Within DFT-HSE06, the (011) surface of TcP3 (space group Pnma) (ending in P over TcP2, from the bulk band edges) is found to have a surface ionization energy of 5.1 eV. Within r2SCAN+U, a (110)-oriented LTO La₂NiO₄ surface (terminated by half a plane of Ni, with La beneath) is found to have a surface energy of 1.2 J/m². Within HSE06+SOC, hole carriers in Sr₃B₆O₁₁F₂ (space group P2₁, monoclinic) (remark: The holes are so heavy that they may hop rather than move in bands, which the calculation assumes) is found to have a Seebeck coefficient at 300 K (doping 1e+18 per cm³) of 754 μV/K, a Seebeck coefficient at 300 K (doping 1e+19 per cm³) of 556 μV/K, a Seebeck coefficient at 300 K (doping 1e+20 per cm³) of 357 μV/K and a Seebeck coefficient at 300 K (doping 1e+21 per cm³) of 152 μV/K. Within DFT-r2SCAN, a (111)-oriented SrPd₂Sb₂ surface (space group P4/nmm, tetragonal) is found to have a surface energy of 0.7 J/m². Within r2SCAN+rVV10, the Ba₅Sb₄(100)/Xe(100) interface, coincidence cell 2 is found to have a work of separation of 0.140 J/m², a shortest distance across of 4.31 Å and an interface dipole of 0.559 eV. La₃Ga (space group P4/mmm, tetragonal) was studied in PET-OMat-S (machine-learned potential) (remark: without LO-TO splitting), where its highest zone-center phonon equals 132 cm⁻¹. Within r2SCAN+rVV10, amorphous 69.5ZrO₂-23.5TiO₂-7Bi₂O₃ (mol%) (remark: a learned potential made the glass) is found to have a harmonic heat capacity (100 K) of 0.173 J/(g K), a harmonic heat capacity (150 K) of 0.269 J/(g K), a harmonic heat capacity (200 K) of 0.344 J/(g K), a harmonic heat capacity (250 K) of 0.398 J/(g K), a harmonic heat capacity (300 K) of 0.437 J/(g K) and a harmonic heat capacity (400 K) of 0.487 J/(g K). Ba₂Cu₂F₇ (space group P-1, triclinic) was studied in DFT-HSE06, where its theoretical least direct gap equals 0.72 eV. Within DFT-r2SCAN, ordered Ta₁.₅Nb₀.₅Rh₂In (space group Amm2, orthorhombic) (+1.6% biaxial strain in the (010) plane) is found to have a density of states within about 0.2 eV of the Fermi level of 0.678 states/eV per atom, an energy relative to the unstrained cell of 6.765 meV/atom and a mean in-plane stress, positive in tension of 3.938 GPa. Within DFT-HSE06, NaAgSn₂Cl₆ (space group R3, rhombohedral) is found to have a theoretical band gap of 4.2 eV. Within r2SCAN+rVV10, amorphous Ge48As20Se32 (remark: a learned potential made the glass) is found to have a density of 4.902 g/cm³, a Young's modulus of 37.600 GPa, a mean coordination of 3.187, a mean bond length of 2.469 Å and a formation energy of -0.022 eV/atom. Holes in BaScS2F (space group P4/mmm) was studied in HSE06+SOC, where its highest power factor over relaxation time (with a coefficient of at least 100 microvolt per K, 300 K) equals 4.6 ×10¹⁰ W/(m K² s) and its highest power factor over relaxation time (with a coefficient of at least 100 microvolt per K, 600 K) equals 15 ×10¹⁰ W/(m K² s). ordered Ba₀.₅Sr₀.₅CuSF (space group P4mm, tetragonal) was studied in DFT-HSE06, where its volume equals 18 Å³ per atom. Within r2SCAN with HSE06 band edges, P vacancy in InAlP2 (space group P-4m2) (in the growth that favours it most) is found to have a formation energy with Fermi level at valence band top (charge -3) of 9.10 eV. Within DFT-r2SCAN, Zr₄O₅N₂ (space group P1, triclinic) is found to have a bulk over shear modulus of 1.98, a longitudinal sound speed of 7.94 km/s, a transverse sound speed of 4.36 km/s, a mean sound speed of 4.86 km/s, a Debye temperature of 633 K and a minimum lattice thermal conductivity of 1.8 W/(m K). Within rVV10, C₁₄H₁₂F₄Br₂N₂ (space group P2₁/c, monoclinic) is found to have a theoretical smallest direct gap of 3.351 eV.